First-principles data

According to r2SCAN with spin–orbit coupling, Na₂YbCdSb₂ in Pmc2₁ (remark: The undoped crystal's own electrons and holes change the coefficient by 10 μV/K or more up to 10²¹ per cm³ at 300 K, up to 10²¹ at 600 K and up to 10²¹ at 900 K, and the second set's often at heavier doping and lower temperature too. Those values, of which some even have their sign reversed, hang on the overlap, and on giving electrons and holes the same relaxation time. r2SCAN can close a real gap. HSE06 gives these bands a gap of 0.68 eV; The holes are so heavy that they may hop rather than move in bands, which the calculation assumes) has a Seebeck coefficient at zero doping and T = 300 K of -122 uV/K, a Seebeck coefficient at zero doping and T = 600 K of -116 uV/K and a Seebeck coefficient at zero doping and T = 900 K of -114 uV/K.

At the HSE06 level, a substitutionally disordered alloy of BP₀.₄₇₆As₀.₅₂₄O₄ in I4̄ shows a bandgap calculated with spin–orbit coupling (SOC) of 7.36 eV, a theoretical minimum direct band gap of 7.56 eV and a theoretical Eg bowing factor of 3.11 eV.